Task: estimate the r2SCAN+rVV10 result for Zn₃Ga₂Te₆ in No. 5.
Answer: formation energy -0.47 eV/atom

Task: estimate the DFT (r2SCAN) result for LiNi₂As in No. 225.
Answer: formation energy -0.32 eV/atom

Task: estimate the SCAN result for Sn₃PtS₇Te in No. 160 (remark: doubtful: it includes the strain energy of another functional's geometry).
Answer: formation energy -0.40 eV/atom

Q: What does r2SCAN+rVV10 give for Cs₃P₇ in No. 76?
A: The formation energy is -0.55 eV/atom.

Task: estimate the DFT (r2SCAN) result for YRuH₄ in No. 14.
Answer: formation energy -0.55 eV/atom

Task: estimate the DFT (r2SCAN) result for CaZnSiH in P4/nmm.
Answer: formation energy -0.36 eV/atom

Q: What does DFT (r2SCAN) give for C36 TaCo₂ in No. 194?
A: The formation energy is -0.10 eV/atom.

Q: What does DFT (r2SCAN) give for Rb4LiCd3F12 in Im-3m?
A: The formation energy is -2.64 eV/atom.